First-principles data

According to vdW-DF-C09, cubic SrZrO3 [Pm-3m] has a unit-cell volume of 70.92 Å³ and a number of atoms in the cell of 5.
According to r2SCAN+rVV10, Ti2Au5As2 [Cm] has a cell volume V (Z = 16) of 2530 Å³.
According to r2SCAN, CaP2O4F4 [C2/c] has a unit cell volume of 631.0 Å³ and a number of atoms in the cell of 44.
According to r2SCAN, Zr4C3S [Cmmm] has a unit-cell volume (16 atoms) of 228.2 Å³.
At the PBE level, SrSn3 [Pm-3m] shows a unit-cell volume (4 atoms) of 115.8 Å³.
According to PET-MAD-S 1.6 (machine-learned potential), In2SbP [P-4m2] has a unit cell volume of 120.2 Å³ and a number of formula units Z of 1.
According to PBE, Sc2Ti3Co9Al5 [R3m] has a conventional cell volume (hexagonal axes) of 751.3 Å³, a number of atoms in the cell of 57 and a volume per atom of 13.18 Å³.
According to LDA, Mg2Zn3Te5 [I-4m2] has a unit cell volume of 578.9 Å³, a number of atoms in the cell of 20 and a volume per atom of 28.95 Å³.
At the PET-OMat-S (machine-learned potential) level, V5Pt4Ni [P4/mmm] shows a cell volume of 138.6 Å³ and a number of formula units Z of 1.
According to r2SCAN, In6PSb5 [Pmmm] has a conventional cell volume of 311.1 Å³ and a number of atoms in the cell of 12.
According to r2SCAN, AuAg2Sn [I-4m2] has a volume of the conventional unit cell (8 atoms) of 151.5 Å³.
At the SevenNet-l3i5 (machine-learned potential) level, Cu2NiSe3 [P-6m2] shows a cell volume (12 atoms) of 235.5 Å³.